Computed values

Calculations on Hf in Ag with DFT (r2SCAN) yield a dγ_SF/dc of 1.167 mJ/m² per at.%, a γ<sub>SFE</sub> (pure host metal) of 18.212 mJ/m² and a misfit volume ΔV of 3.389 Å^3.